First-principles data

Task: estimate the optPBE-vdW result for TaMnIrAl (F-43m) (+0.75% [111] uniaxial strain).
Answer: softest optical mode frequency at q = 0 (negative if unstable) 159.1 cm^-1

Q: What does BEEF-vdW give for Hg4Zn2S3Se3 (P3m1) (biaxial ε∥ = -2.25%, (0001) plane)?
A: The softest optical mode frequency at q = 0 (negative if unstable) is 14.06 cm^-1.

Task: estimate the rVV10 result for C18H8N4O2 (P21/c).
Answer: softest optical mode frequency at q = 0 (negative if unstable) 27.94 cm^-1

Task: estimate the hybrid DFT (HSE06) result for Pt2SiGe3 (P3m1).
Answer: softest optical mode frequency at q = 0 (negative if unstable) 13.18 cm^-1

Q: What does DFT-PBEsol give for Ti5Fe (P4/mmm)?
A: The softest optical mode frequency at q = 0 (negative if unstable) is 92.91 cm^-1.

Q: What does WC give for BaPbF6 (R-3m) (lattice fixed to that of BaMoF6)?
A: The softest optical mode frequency at q = 0 (negative if unstable) is -93.67 cm^-1.

Q: What does hybrid DFT (HSE06) give for CdZn4Se5 (I-4m2) (on the lattice of MgZn4Se5)?
A: The softest optical mode frequency at q = 0 (negative if unstable) is 42.50 cm^-1.

Task: estimate the DFT (r2SCAN) result for CuSn (P6/mmm).
Answer: softest optical mode frequency at q = 0 (negative if unstable) 34.88 cm^-1

Task: estimate the DFT (r2SCAN) result for GaAl2N3 (P4/nmm).
Answer: softest optical mode frequency at q = 0 (negative if unstable) 152.7 cm^-1, mean phonon thermal conductivity κph at a temperature of 300 K 22.09 W/(m·K), κL (⊥ c, 300 K) 25.15 W/(m·K), κph ∥ c at room temperature 15.98 W/(m·K) and mean κ_lat of the monoisotopic crystal at room temperature 22.21 W/(m·K)

Q: What does PET-MAD-S 1.6 (machine-learned potential) give for IrIn6 (P4/mmm) (+1.5% biaxial strain in the (110) plane)?
A: The softest optical mode frequency at q = 0 (negative if unstable) is 16.42 cm^-1.

Task: estimate the DFT-PBEsol result for Pb2CdSe2Te (P3m1).
Answer: softest optical mode frequency at q = 0 (negative if unstable) 48.49 cm^-1

Task: estimate the DFT-PBEsol result for CuAl2-type Ta2Ni (biaxial ε∥ = +3%, (001) plane).
Answer: softest optical mode frequency at q = 0 (negative if unstable) 67.45 cm^-1